cubic FeNbRhZn (space group F-43m)
functional: r²SCAN
plasma energy: 2.22 eV
Fermi velocity vF (rms): 2.29 ×10⁵ m/s
λ × ρ0: 24.9 ×10⁻¹⁶ Ω m²

antiperovskite CLa3Pb
functional: r²SCAN
plasma energy: 2.93 eV
Fermi velocity vF (rms): 4.37 ×10⁵ m/s
λ × ρ0: 25.1 ×10⁻¹⁶ Ω m²

YNiP (space group P-6m2)
functional: r²SCAN
plasma energy: 4.15 eV
Fermi velocity vF (rms): 4.96 ×10⁵ m/s
λ × ρ0: 14.9 ×10⁻¹⁶ Ω m²
min. plasma freq.: 3.68 eV
largest intraband plasma frequency: 4.37 eV
ρλ product along the best axis: 14.5 ×10⁻¹⁶ Ω m²

monoclinic C3V2Zn3Zr4 (space group C2/c)
functional: r²SCAN
plasma energy: 2.35 eV
Fermi velocity vF (rms): 2.58 ×10⁵ m/s
λ × ρ0: 24.4 ×10⁻¹⁶ Ω m²
min. plasma freq.: 1.72 eV
largest intraband plasma frequency: 2.76 eV
ρλ product along the best axis: 17.7 ×10⁻¹⁶ Ω m²

tetragonal Al5ScTi2 (space group I4/mmm)
functional: r²SCAN
plasma energy: 3.59 eV
Fermi velocity vF (rms): 3.86 ×10⁵ m/s
λ × ρ0: 16.4 ×10⁻¹⁶ Ω m²
min. plasma freq.: 3.06 eV
largest intraband plasma frequency: 3.83 eV
ρλ product along the best axis: 15.0 ×10⁻¹⁶ Ω m²

ScZr8 (space group I4/mmm)
functional: r²SCAN
plasma energy: 4.51 eV
Fermi velocity vF (rms): 3.48 ×10⁵ m/s
λ × ρ0: 9.19 ×10⁻¹⁶ Ω m²
min. plasma freq.: 4.37 eV
largest intraband plasma frequency: 4.79 eV
ρλ product along the best axis: 8.33 ×10⁻¹⁶ Ω m²

Au2Zn8In (space group C2/m)
functional: r²SCAN
plasma energy: 6.55 eV
Fermi velocity vF (rms): 10.4 ×10⁵ m/s
λ × ρ0: 12.8 ×10⁻¹⁶ Ω m²
min. plasma freq.: 5.30 eV
largest intraband plasma frequency: 7.16 eV
ρλ product along the best axis: 11.1 ×10⁻¹⁶ Ω m²

orthorhombic LaNi2ScSi4 (space group Amm2)
functional: r²SCAN
plasma energy: 4.31 eV
Fermi velocity vF (rms): 5.65 ×10⁵ m/s
λ × ρ0: 15.7 ×10⁻¹⁶ Ω m²
min. plasma freq.: 3.43 eV
largest intraband plasma frequency: 4.76 eV
ρλ product along the best axis: 13.1 ×10⁻¹⁶ Ω m²

orthorhombic Au14PdSn (space group Amm2)
functional: r²SCAN
plasma energy: 5.46 eV
Fermi velocity vF (rms): 8.21 ×10⁵ m/s
λ × ρ0: 14.5 ×10⁻¹⁶ Ω m²
min. plasma freq.: 5.31 eV
largest intraband plasma frequency: 5.62 eV
ρλ product along the best axis: 14.3 ×10⁻¹⁶ Ω m²

CaAuInGa (space group Cmc21)
functional: r²SCAN
plasma energy: 4.43 eV
Fermi velocity vF (rms): 7.85 ×10⁵ m/s
λ × ρ0: 21.1 ×10⁻¹⁶ Ω m²
min. plasma freq.: 3.70 eV
largest intraband plasma frequency: 5.13 eV
ρλ product along the best axis: 15.7 ×10⁻¹⁶ Ω m²

monoclinic Nb3Si4Ti2 (space group P2_1/c)
functional: r²SCAN
plasma energy: 2.87 eV
Fermi velocity vF (rms): 3.68 ×10⁵ m/s
λ × ρ0: 23.2 ×10⁻¹⁶ Ω m²
min. plasma freq.: 2.70 eV
largest intraband plasma frequency: 3.05 eV
ρλ product along the best axis: 20.6 ×10⁻¹⁶ Ω m²

tetragonal AlTaY (space group P4/nmm)
functional: r²SCAN
plasma energy: 3.37 eV
Fermi velocity vF (rms): 4.49 ×10⁵ m/s
λ × ρ0: 21.3 ×10⁻¹⁶ Ω m²
min. plasma freq.: 1.38 eV
largest intraband plasma frequency: 4.01 eV
ρλ product along the best axis: 15.5 ×10⁻¹⁶ Ω m²

rhombohedral Rh4YZr3 (space group R-3m)
functional: r²SCAN
plasma energy: 3.60 eV
Fermi velocity vF (rms): 4.51 ×10⁵ m/s
λ × ρ0: 18.0 ×10⁻¹⁶ Ω m²
min. plasma freq.: 3.19 eV
largest intraband plasma frequency: 3.79 eV
ρλ product along the best axis: 16.5 ×10⁻¹⁶ Ω m²

orthorhombic IrTaZn (space group Cmcm)
functional: r²SCAN
plasma energy: 4.25 eV
Fermi velocity vF (rms): 5.08 ×10⁵ m/s
λ × ρ0: 14.8 ×10⁻¹⁶ Ω m²
min. plasma freq.: 3.96 eV
largest intraband plasma frequency: 4.40 eV
ρλ product along the best axis: 12.9 ×10⁻¹⁶ Ω m²

orthorhombic Mg3Zr13 (space group Amm2)
functional: r²SCAN
plasma energy: 1.52 eV
Fermi velocity vF (rms): 1.49 ×10⁵ m/s
λ × ρ0: 35.0 ×10⁻¹⁶ Ω m²
min. plasma freq.: 1.14 eV
largest intraband plasma frequency: 1.94 eV
ρλ product along the best axis: 23.9 ×10⁻¹⁶ Ω m²

trigonal Ga2Pd2SrY (space group P-3m1)
functional: r²SCAN
plasma energy: 4.97 eV
Fermi velocity vF (rms): 5.87 ×10⁵ m/s
λ × ρ0: 12.6 ×10⁻¹⁶ Ω m²
min. plasma freq.: 2.89 eV
largest intraband plasma frequency: 5.74 eV
ρλ product along the best axis: 9.98 ×10⁻¹⁶ Ω m²